Ti2Nb3Si4 in No. 14; r2SCAN meta-GGA; E above hull 47 meV atom⁻¹; cohesion energy 6.00 eV per atom; total DOS at the Fermi energy 0.37 per eV per atom; unenhanced Sommerfeld coefficient γ 7.92 mJ/(mol K²); volumetric mass density 5.71 g/cm³
Zn2Ga3 in C2/m; r2SCAN meta-GGA; E above hull 112 meV atom⁻¹; cohesion energy 2.18 eV per atom; total DOS at the Fermi energy 0.33 per eV per atom; unenhanced Sommerfeld coefficient γ 3.85 mJ/(mol K²); volumetric mass density 6.86 g/cm³
YPtSn2 in No. 63; r2SCAN meta-GGA; E above hull 148 meV atom⁻¹; cohesion energy 4.82 eV per atom; total DOS at the Fermi energy 0.30 per eV per atom; unenhanced Sommerfeld coefficient γ 2.88 mJ/(mol K²); volumetric mass density 9.15 g/cm³; formation energy with SOC -0.725 eV per atom
Y3Pt2In3 in P-62m; r2SCAN meta-GGA; E above hull 20 meV atom⁻¹; cohesion energy 4.87 eV per atom; total DOS at the Fermi energy 0.55 per eV per atom; unenhanced Sommerfeld coefficient γ 10.40 mJ/(mol K²); volumetric mass density 8.92 g/cm³; formation energy with SOC -0.989 eV per atom
AgCuOS in P21/m; r2SCAN meta-GGA; E above hull 280 meV atom⁻¹; cohesion energy 3.43 eV per atom; total DOS at the Fermi energy 0.54 per eV per atom; unenhanced Sommerfeld coefficient γ 5.04 mJ/(mol K²); volumetric mass density 6.00 g/cm³
Ta2NiTe7 in No. 12; r²SCAN+rVV10; E above hull 20 meV atom⁻¹; cohesion energy 4.25 eV per atom; total DOS at the Fermi energy 0.14 per eV per atom; unenhanced Sommerfeld coefficient γ 3.4 mJ/(mol K²); volumetric mass density 8.10 g/cm³; formation energy with SOC -0.332 eV per atom
La2MgIr3As4 in No. 115; r2SCAN meta-GGA; E above hull 76 meV atom⁻¹; cohesion energy 5.17 eV per atom; total DOS at the Fermi energy 0.34 per eV per atom; unenhanced Sommerfeld coefficient γ 8.0 mJ/(mol K²); volumetric mass density 10.07 g/cm³; formation energy with SOC -0.919 eV per atom
V4GeC2Sb in No. 187; r2SCAN meta-GGA; E above hull 86 meV atom⁻¹; cohesion energy 5.47 eV per atom; total DOS at the Fermi energy 0.46 per eV per atom; unenhanced Sommerfeld coefficient γ 8.56 mJ/(mol K²); volumetric mass density 6.91 g/cm³; formation energy with SOC -0.427 eV per atom